DFT results

crystal; space group; theory; conventional cell volume (hexagonal axes) [Å³]; number of atoms in the cell
NbSiC2; R3m; PET-MAD-S 1.6 (machine-learned potential); 146.3; 12